Simulation summary

HSE06 + spin-orbit coupling run on Sr2TiO3F2 (P4/nmm, No. 129), n-type conduction finished: S at carrier concentration 1e+18 cm⁻³ and T = 300 K = -549 μV K⁻¹, S at carrier concentration 1e+19 cm⁻³ and T = 300 K = -351 μV K⁻¹, S at carrier concentration 1e+20 cm⁻³ and T = 300 K = -154 μV K⁻¹, S at carrier concentration 1e+21 cm⁻³ and T = 300 K = -22 μV K⁻¹
Boltzmann transport at a constant relaxation time (r²SCAN's bands fitted to HSE06's, with spin-orbit coupling) run on TlBiS4 (Pcca, No. 54), temperature: 900, bands: hse06, doping: 19 finished: thermopower at 900 K for 10¹⁹ cm⁻³ hole doping within the constant scattering time approximation = 272 μV K⁻¹, hole inertial (conductivity) effective mass at 900 K for p = 10¹⁹ cm⁻³ = 0.30 mₑ, hole Fermi-surface complexity factor (carrier density 10¹⁹ cm⁻³, T = 900 K) = 1.0, peak thermoelectric power factor (PF) for holes at 900 K with a constant relaxation time of 10 fs = 29.1 μW/(cm K²), peak thermoelectric power factor (PF) for holes along the most favourable axis at 900 K with a constant relaxation time of 10 fs = 44.3 μW/(cm K²), p-type power factor anisotropy at 900 K (best-axis peak over worst-axis value at the same doping) = 7.0